GST-415 (Ge₄SbTe₅) (space group Immm) by r2SCAN+rVV10 -> hull distance 96 meV per atom, cohesive energy 3.14 eV/atom, density of states at the Fermi level 0.41 per eV per atom, band value of the electronic specific heat coefficient 9.6 mJ/(mol K²), ρ 6.46 g/cm^3, formation energy with SOC 0.020 eV/atom
Cu8O7 (space group I-4m2) by r2SCAN+U -> hull distance 98 meV per atom, density of states at the Fermi level 0.13 per eV per atom, band value of the electronic specific heat coefficient 4.5 mJ/(mol K²), ρ 6.11 g/cm^3
C36 TaCo2 (space group P63/mmc) by r2SCAN -> hull distance 43 meV per atom, cohesive energy 5.90 eV/atom, density of states at the Fermi level 1.24 per eV per atom, band value of the electronic specific heat coefficient 8.73 mJ/(mol K²), ρ 12.86 g/cm^3, formation energy with SOC -0.099 eV/atom [experiment: TaCo2 (α, MgZn2 type, P63/mmc): density = 12.73 g/cm³ (X-ray density, X-ray diffraction)]
Sc-Ir-Pd compound Sc₄Ir₃Pd (space group P4/mmm) by r2SCAN -> hull distance 5 meV per atom, cohesive energy 6.27 eV/atom, density of states at the Fermi level 0.30 per eV per atom, band value of the electronic specific heat coefficient 5.60 mJ/(mol K²), ρ 10.6 g/cm^3, formation energy with SOC -1.060 eV/atom
Ta-Nb-Sn compound Ta₄Nb₃Sn (space group P4/mmm) by r2SCAN -> hull distance 106 meV per atom, cohesive energy 6.82 eV/atom, density of states at the Fermi level 0.97 per eV per atom, band value of the electronic specific heat coefficient 18.40 mJ/(mol K²), ρ 12.61 g/cm^3, formation energy with SOC -0.026 eV/atom
Y-Pt-Zn-Al compound Y₂Pt₄Zn₃Al (space group P4̄m2) by r2SCAN -> hull distance 72 meV per atom, cohesive energy 4.83 eV/atom, density of states at the Fermi level 0.46 per eV per atom, band value of the electronic specific heat coefficient 10.7 mJ/(mol K²), ρ 10.86 g/cm^3, formation energy with SOC -0.910 eV/atom
Sc-Co-Ga compound ScCoGa₂ (space group Pnma) by r2SCAN -> hull distance 43 meV per atom, cohesive energy 4.09 eV/atom, density of states at the Fermi level 0.60 per eV per atom, band value of the electronic specific heat coefficient 5.60 mJ/(mol K²), ρ 6.59 g/cm^3
Y-Mg-Ag compound Y₅Mg₄Ag (space group P4/mmm) by r2SCAN -> hull distance 4 meV per atom, cohesive energy 3.18 eV/atom, density of states at the Fermi level 0.87 per eV per atom, band value of the electronic specific heat coefficient 20.4 mJ/(mol K²), ρ 4.02 g/cm^3
potassium silver lead fluoride (K₃Ag₂PbF₉) (space group P3̄m1) by r2SCAN -> hull distance 66 meV per atom, cohesive energy 3.49 eV/atom, density of states at the Fermi level 0.28 per eV per atom, band value of the electronic specific heat coefficient 9.9 mJ/(mol K²), ρ 4.40 g/cm^3, formation energy with SOC -2.204 eV/atom
iron nickel germanide (FeNiGe) (space group P2₁/m) by r2SCAN -> hull distance 65 meV per atom, cohesive energy 4.52 eV/atom, density of states at the Fermi level 0.41 per eV per atom, band value of the electronic specific heat coefficient 2.88 mJ/(mol K²), ρ 8.45 g/cm^3
TlCu2F4 (space group C2/c) by r2SCAN -> hull distance 87 meV per atom, cohesive energy 3.58 eV/atom, density of states at the Fermi level 0.45 per eV per atom, band value of the electronic specific heat coefficient 7.42 mJ/(mol K²), ρ 6.47 g/cm^3, formation energy with SOC -1.643 eV/atom
strontium manganese americium oxide (Sr₃Mn₂AmO₈) (space group Amm2) by r2SCAN+U -> hull distance 26 meV per atom, density of states at the Fermi level 0.16 per eV per atom, band value of the electronic specific heat coefficient 5.2 mJ/(mol K²), ρ 6.77 g/cm^3, formation energy with SOC -2.801 eV/atom
Y3AsTe2 (space group Immm) by r2SCAN+rVV10 -> hull distance 30 meV per atom, cohesive energy 5.20 eV/atom, density of states at the Fermi level 0.41 per eV per atom, band value of the electronic specific heat coefficient 5.76 mJ/(mol K²), ρ 6.01 g/cm^3, formation energy with SOC -1.682 eV/atom
rubidium gold oxide (Rb₁₂Au₆O) (space group R3̄) by r2SCAN -> hull distance 56 meV per atom, cohesive energy 2.03 eV/atom, density of states at the Fermi level 0.69 per eV per atom, band value of the electronic specific heat coefficient 31.0 mJ/(mol K²), ρ 4.32 g/cm^3, formation energy with SOC -0.299 eV/atom
Mg-Ni-Ga compound Mg₂NiGa₆ (space group C2/m) by r2SCAN -> hull distance 91 meV per atom, cohesive energy 2.92 eV/atom, density of states at the Fermi level 0.32 per eV per atom, band value of the electronic specific heat coefficient 6.84 mJ/(mol K²), ρ 5.77 g/cm^3
La-Zn-In compound La₂Zn₂In (space group Cmmm) by r2SCAN -> hull distance 22 meV per atom, cohesive energy 3.12 eV/atom, density of states at the Fermi level 0.89 per eV per atom, band value of the electronic specific heat coefficient 10.45 mJ/(mol K²), ρ 6.71 g/cm^3